Calculations on Co₂CrGa Heusler alloy with LDA yield a cell volume (16 atoms) of 175.7 Å³ and a volume per atom of 10.98 Å³.
Calculations on the molybdenum zinc carbide Mo₂ZnC (P6̄m2, no. 187) with PET-OMAD-S (machine-learned potential) yield a unit-cell volume (4 atoms) of 50.78 Å³.